Computed values

| Compound | Space group | System | Functional | Remark | Result |
|---|---|---|---|---|---|
| ZnNb5Sb2 | I4/mcm | - | r²SCAN | - | principal component of the electric field gradient at the zinc site 1.06 ×10²¹ V/m²; asymmetry parameter of the electric field gradient at Zn 0.00; magnitude of C_Q(Zn) 3.14 MHz; highest pure quadrupole resonance frequency of zinc 0.942 MHz; principal component of the electric field gradient at the antimony site 13.5 ×10²¹ V/m²; asymmetry parameter of the electric field gradient at Sb 0.31 |
| Al2LiHf3 | P4/mmm | - | HSE | - | calculated energy gap 0.00 eV |
| SrZnNiP2O8 | P-1 | at 300 K | r²SCAN+U | - | 100 × F_cubic/F_harmonic at classical thermal displacements 14; percentage share of four-phonon interactions in the scattering of heat-conducting phonons 10; percentage contribution of tunneling to thermal conductivity 12 |
| rhombohedral Bi(01-12)/cubic K2SiF6(111) interface | - | - | r²SCAN+rVV10 | this method failed a lab check: work of separation | ideal work of separation 0.229 J/m² |
| BePt2Nb | P4/mmm | - | r²SCAN | - | average QTAIM charge of Nb 1.16 e; average QTAIM charge of Pt -1.39 e; average QTAIM charge of Be 1.63 e |
| Cu5Ni | P-3m1 | - | PBEsol+DMFT | - | largest paramagnetic-state d-shell local moment at long times 0.198 μ_B; largest instantaneous d-shell magnetic moment 0.996 μ_B; ratio of the quasiparticle effective mass to the band mass 1.481 |
| half-Heusler RhHfSb | F-43m | - | r²SCAN + spin-orbit coupling | The undoped crystal's own electrons and holes change the coefficient by 10 μV/K or more up to 10¹⁸ per cm³ at 900 K, and the second set's often at heavier doping and lower temperature too. Those values hang on the gap, and on giving electrons and holes the same relaxation time. HSE06 gives these bands a gap of 1.44 eV | intrinsic charge-carrier density (n_i, 600 K) 1.9e+15 per cm³; intrinsic charge-carrier density (n_i, 900 K) 1.8e+17 per cm³ |
| SnZnTi6 | P-6m2 | - | GGA-PBEsol | - | theoretical density 5.90 g/cm³; signed distance to the hull of all other phases (positive above) 23 meV atom⁻¹; DOS at the Fermi level 0.59 per eV per atom |
| HgCu2SiSe2S2 | Fmm2 | - | r²SCAN + spin-orbit coupling | The undoped crystal's own electrons and holes change the coefficient by 10 μV/K or more up to 10¹⁸ per cm³ at 600 K and up to 10¹⁹ at 900 K, and the second set's often at heavier doping and lower temperature too. Those values, of which some even have their sign reversed, hang on the gap, and on giving electrons and holes the same relaxation time. r2SCAN usually makes a gap too narrow. HSE06 gives these bands a gap of 1.30 eV | undoped a-axis Seebeck coefficient at 300 K -708 μV/K; undoped a-axis Seebeck coefficient at 600 K -290 μV/K; undoped a-axis Seebeck coefficient at 900 K -216 μV/K; Seebeck coefficient S_b of the undoped material at 300 K -588 μV/K; Seebeck coefficient S_b of the undoped material at 600 K -327 μV/K; Seebeck coefficient S_b of the undoped material at 900 K -248 μV/K |
| ZnZr4S8 | R-3m | - | r²SCAN | - | volume-specific absorption cross-section σ_abs/V of a small sphere in H₂O (400–700 nm) 9.1 μm²/μm³; volume-specific absorption cross-section σ_abs/V of a small sphere in H₂O (700–1350 nm) 10 μm²/μm³ |
| Pu2UYN4 | P2/m | - | r²SCAN | - | closest U–N contact distance 2.29 Å; closest Y–N contact distance 2.42 Å; closest Pu–N contact distance 2.51 Å |
| Ba2Ge | Fm-3m | - | r²SCAN + spin-orbit coupling | - | magnitude of the valence-band spin splitting 0.00 meV; valence-band spin-splitting coefficient α 0.00 eV Å; spin splitting Δ_CB 0.00 meV; spin-splitting coefficient α for conduction electrons 0.00 eV Å |
| CuPd3Sb8 | R-3 | - | r²SCAN | - | cell volume per atom 23.0 Å3/atom |
| Te3SeO8(100) slab | P-1 | O-terminated, with O and Te beneath | r²SCAN+rVV10 | - | calculated energy gap at the surface 2.98 eV |
| GaInZn | P4/nmm | - | HSE | - | near-Fermi-level density of states (DOS, window half-width ≈ 0.2 eV) 0.368 states/eV per atom |
| Mn4SrRb2P4 | I4/mmm | - | r²SCAN+rVV10 | - | magnetic moment 0.00 μB/atom |
| Ni5Sc | P6/mmm | - | r²SCAN | - | volume-specific absorption cross-section σ_abs/V of a small sphere in H₂O (400–700 nm) 15 μm²/μm³; volume-specific absorption cross-section σ_abs/V of a small sphere in H₂O (700–1350 nm) 4.1 μm²/μm³ |
| SnGa3Ca2 | Cm | - | r²SCAN | - | electronic density of states at the Fermi level N(E_F) 0.36 per eV per atom |
| MgBiTeO6 | P-31c | p-type conduction | HSE06 + spin-orbit coupling | - | thermopower at 300 K for a doping level of 1e+18 cm⁻³ 6 μV/K; thermopower at 300 K for a doping level of 1e+19 cm⁻³ 6 μV/K; thermopower at 300 K for a doping level of 1e+20 cm⁻³ 9 μV/K; thermopower at 300 K for a doping level of 1e+21 cm⁻³ 26 μV/K |
| sulvanite-type copper tantalum sulfide | - | W_Ta defect | r²SCAN with HSE06 band edges | - | zero-phonon line (ZPL) for hole capture at q = 0 1.82 eV; relaxation energy for hole capture in charge state 0 0.07 eV; luminescence band maximum for radiative capture of a hole by the defect with charge 0 1.76 eV; emission bandwidth at 300 K for hole capture by a center of charge 0 0.14 eV |
| InRu2Nb2 | Cmcm | - | r²SCAN | - | In 5p PDOS per atom integrated over occupied states 2.2; mean energy of the filled indium 5p states measured from the Fermi level -3.55 eV |
| Sn3GaI5BrCl3(0001) slab | P-3 | - | HSE06, with the vacuum from r²SCAN+rVV10 | - | HSE06 electron affinity of the most stable surface 4.91 eV |
| Cu3PtTa2 | R-3m | on the lattice of Ta2PtAl3 | EAM (force field) | doubtful: it relaxed to a cell whose proportions differ from the given one's by over 8% | lowest q = 0 optical phonon frequency ν_opt (minus sign if imaginary) -72.35 cm^-1 |
| ordered Ga0.25Al1.75O3 | R-3 | Ga_i defect | r²SCAN with HSE06 band edges | - | (3+/1+) level relative to the valence band maximum 4.95 eV; (3+/1+) level's depth below the conduction band minimum 2.45 eV; (1+/1-) level relative to the valence band maximum 5.67 eV; (1+/1-) level's depth below the conduction band minimum 1.73 eV |
| Bi2Au3K2Fr | R-3m | - | r²SCAN+rVV10 | - | square root of the c-axis mean-square displacement (MSD) of Fr at 298 K 0.190 Å; 298 K rms displacement ⟨u_⊥c²⟩^(1/2) of francium atoms 0.148 Å; square root of the c-axis mean-square displacement (MSD) of K at 298 K 0.160 Å; 298 K rms displacement ⟨u_⊥c²⟩^(1/2) of potassium atoms 0.171 Å; square root of the c-axis mean-square displacement (MSD) of Au at 298 K 0.171 Å; 298 K rms displacement ⟨u_⊥c²⟩^(1/2) of gold atoms 0.201 Å |
| CuVTa | Cmmm | - | BEEF-vdW | - | near-Fermi-level density of states (DOS, window half-width ≈ 0.4 eV) 0.913 states/eV per atom; E_mix (ref. V2Cu and Ta2Cu, both Fmmm) 15.06 meV atom⁻¹ |
| AgTe2Se4 | P-1 | - | r²SCAN+rVV10 | - | unscreened intraband plasma energy 2.95 eV; lowest principal unscreened plasma frequency 2.43 eV; lowest plasmon energy 17.93 eV; solar absorptance of an opaque sample 47 %; light transmittance τ_v of a 10 nm layer 14 %; width of the hyperbolic frequency range 0.00 eV |
| EuPb2SbO6 | R-3 | - | r²SCAN | - | magnitude of m_s(Eu) with SOC 5.92 μ_B; net spin moment μ_S from a spin-orbit calculation 5.98 μB per formula unit |
| CaNb2O21P6 | C2/m | - | r²SCAN | - | splitting of the top two valence bands 0.00 eV |
| USc2Tl2Se6 | C2/m | - | r²SCAN+rVV10 | - | E_hull 16 meV atom⁻¹; cohesive energy per atom 4.67 eV atom⁻¹; theoretical density 6.34 g/cm³; ΔH_f (incl. SOC) -1.432 eV atom⁻¹ |
| PbInMoF6 | P-31c | - | r²SCAN+U | - | in-plane (ab) hole effective mass 6.4 m₀; hole effective mass along the c axis 3.5 m₀ |
| TaO5As | P4/n | conduction electrons | r²SCAN + spin-orbit coupling | - | maximum S²σ/τ at 300 K 5.4 ×10¹⁰ W/(m K² s); maximum S²σ/τ at 600 K 15 ×10¹⁰ W/(m K² s); maximum S²σ/τ at 900 K 30 ×10¹⁰ W/(m K² s) |